Calculations on RbOs₂P₂ in I4/mmm with r²SCAN yield a density of 8.19 g cm⁻³, an energy relative to competing phases of -17 meV atom⁻¹, an atomization energy per atom of 5.21 eV/atom and a total density of states (TDOS) at E_F of 0.44 per eV per atom.
With r²SCAN, we obtain for Hg3Ga in Pm-3m a density of 11.68 g cm⁻³, an energy relative to competing phases of 113 meV atom⁻¹, an atomization energy per atom of 0.94 eV/atom and a total density of states (TDOS) at E_F of 0.29 per eV per atom.
With r²SCAN, we obtain for Sc2HfWOs2 in P4/mmm a density of 13.11 g cm⁻³, an energy relative to competing phases of 280 meV atom⁻¹, an atomization energy per atom of 6.64 eV/atom and a total density of states (TDOS) at E_F of 0.56 per eV per atom.
Calculations on AsCl₃ in Pnma with r²SCAN+D4 yield a density of 2.65 g cm⁻³ and an energy relative to competing phases of -167 meV atom⁻¹.
Calculations on scheelite-type HfSiO₄ in I4₁/a with DFT-LDA yield a density of 7.95 g cm⁻³. Experiment gives it a density of 7.76 g/cm³ (scheelite type).
Calculations on Be2(SCN)2S in P-3m1 with r²SCAN+rVV10 yield a density of 1.89 g cm⁻³ and an atomization energy per atom of 4.82 eV/atom.
Calculations on MgFe₃O₆ in R3 with r²SCAN+U yield a density of 4.78 g cm⁻³ and an energy relative to competing phases of 65 meV atom⁻¹.
Calculations on Rb2KFeF6 in I4/m with r²SCAN+U yield a density of 3.63 g cm⁻³ and an energy relative to competing phases of -19 meV atom⁻¹.
With r²SCAN, we obtain for LaCdAlO₄ in I4mm a density of 6.74 g cm⁻³, an energy relative to competing phases of 113 meV atom⁻¹ and an atomization energy per atom of 5.68 eV/atom.
Calculations on Ca2LuBiO6 in R-3 with r²SCAN+rVV10 yield a density of 6.74 g cm⁻³, an energy relative to competing phases of 37 meV atom⁻¹ and an atomization energy per atom of 5.57 eV/atom.
Calculations on TiPtAl₂ in P3m1 with GGA-PBEsol yield a density of 7.949 g cm⁻³, a mean nearest-neighbour (NN) spacing of 2.679 angstrom, a lattice parameter a of 2.874 angstrom, a c-axis length of 8.670 angstrom and a mean bond length between the Pt site and its 12 nearest neighbours of 2.772 angstrom.
With GGA-PBE, we obtain for LuTi₂B₂O in Cmmm a density of 7.44 g cm⁻³, an energy relative to competing phases of 78 meV atom⁻¹, an atomization energy per atom of 6.52 eV/atom and a total density of states (TDOS) at E_F of 0.24 per eV per atom.
With r²SCAN, we obtain for CsCoS2 in Immm a density of 3.69 g cm⁻³ and an atomization energy per atom of 3.69 eV/atom.
Calculations on Rb₂Na₃TlSe₄ in P4₂/mcm with r²SCAN+rVV10 yield a density of 4.13 g cm⁻³, an energy relative to competing phases of 11 meV atom⁻¹ and an atomization energy per atom of 2.91 eV/atom.
Calculations on SrHgPb in P63mc with GGA-PBE yield a density of 8.67 g cm⁻³, an energy relative to competing phases of -8 meV atom⁻¹, an atomization energy per atom of 2.05 eV/atom and a total density of states (TDOS) at E_F of 0.21 per eV per atom.
Calculations on Cs₃FeO₄ in Pnma with r²SCAN+U yield a density of 4.83 g cm⁻³ and an energy relative to competing phases of -8 meV atom⁻¹.